Calculated properties

With r2SCAN+U, with faces that a learned potential relaxed and DFT didn't, we obtain for La2NiO4 (Cmce) a formation energy of a 5 nm particle, from slabs that a learned potential relaxed and DFT didn't of -2.896 eV per atom.